First-principles data

Compound, Space group, System, Method, Remark, Result
orthorhombic Cd3BeO4, Pmn21, valence-band holes, r2SCAN with spin–orbit coupling, "The undoped crystal's own electrons and holes change the coefficient by 10 μV/K or more up to 10¹⁹ per cm³ at 900 K, and the second set's often at heavier doping and lower temperature too. Those values, of which some even have their sign reversed, hang on the gap, and on giving electrons and holes the same relaxation time. r2SCAN usually makes a gap too narrow. HSE06 gives these bands a gap of 1.84 eV", Seebeck coefficient at 900 K (doping 1e+18 per cm³) -155 μV/K; Seebeck coefficient at 900 K (doping 1e+19 per cm³) 576 μV/K; Seebeck coefficient at 900 K (doping 1e+20 per cm³) 418 μV/K; Seebeck coefficient at 900 K (doping 1e+21 per cm³) 232 μV/K
tetragonal RbSn2Cl5, I4/mcm, -, r2SCAN+rVV10, -, electron density of states mass 1.4 m_e; effective density of conduction states at 300 K 4e+19 per cm³; distance to the next conduction band 0.28 eV; hole mass 1.9 m_e; hole density of states mass 4.7 m_e; effective density of valence states at 300 K 2.5e+20 per cm³
trigonal Na3ScBr6, P-31c, -, r2SCAN+rVV10, -, bulk modulus 20 GPa
triclinic CuC2O2N2H10Cl2, P-1, -, r2SCAN+rVV10, -, formation energy -0.4 eV per atom
wurtzite ZnS, P63mc, "V substituting for Zn, 1 in 24", DFT-r2SCAN, -, net spin moment of the cell 3 μB; largest spin moment on one atom 2.412 μB
orthorhombic Ti2Rh5Si, Pbam, "neutral Ti vacancy, pure-element reservoirs, 32-atom supercell", optB88-vdW, doubtful: it includes the strain energy of another functional's geometry, formation energy 3.4 eV
triclinic Ti5Ta5Nb2, P-1, -, DFT-r2SCAN, -, resistivity times mean free path along worst axis 10.7 ×10⁻¹⁶ Ω m²
Ge4Sn2SeTe5, P3m1, -, MACE-MPA-0 (machine-learned potential), -, bulk modulus 28 GPa
tetragonal La8PdGe5, I-4, -, DFT-r2SCAN, -, formation energy -0.9 eV per atom
cubic Dy11Mn12C18, I-43m, -, r2SCAN+DMFT at 600 K with a fixed double counting, -, resistivity's change with a tenth of the assumed scattering rate 38 %; paramagnet's power factor at 600 K by DMFT 0.0 μW/(cm K²); paramagnet's electronic thermal conductivity at 600 K by DMFT 5.6 W/(m K)
orthorhombic ScSbTe3, Pnma, n-type carriers, r2SCAN with spin–orbit coupling, "The undoped crystal's own electrons and holes change the coefficient by 10 μV/K or more up to 10¹⁸ per cm³ at 600 K and up to 10¹⁹ at 900 K, and the second set's often at heavier doping and lower temperature too. Those values hang on the gap, and on giving electrons and holes the same relaxation time. r2SCAN usually makes a gap too narrow. HSE06 gives these bands a gap of 0.95 eV", Seebeck coefficient at 300 K (doping 1e+18 per cm³) -518 μV/K; Seebeck coefficient at 300 K (doping 1e+19 per cm³) -321 μV/K; Seebeck coefficient at 300 K (doping 1e+20 per cm³) -136 μV/K; Seebeck coefficient at 300 K (doping 1e+21 per cm³) -22 μV/K
NiPdGe, P4/nmm, -, DFT-r2SCAN, -, quadrupole coupling size (Ge) 17.4 MHz; highest NQR line (Ge) 2.90 MHz
monoclinic IrPdPt, C2/m, -, DFT-r2SCAN, -, states at the Fermi level per eV per atom of its element (Ir 5d) 1.51; states at the Fermi level per eV per atom of its element (Pd 4d) 0.85; states at the Fermi level per eV per atom of its element (Pt 5d) 1.03
MnAl12, Im-3, dilute Co solute, DFT-r2SCAN, it replaces Mn, heat of solution at saturation 0.71 eV; change of volume -4.9 Å³ per solute atom; solute moment 0.6 μB
Pd4S, P-421c, "(001) surface, ending in 2 Pd over 2 Pd", DFT-r2SCAN, -, work function 4.7 eV
orthorhombic La2CuAu3, Pmm2, -, DFT-r2SCAN, -, permittivity at 633 nm (ε1) -8.4; permittivity at 633 nm (ε2) 7.2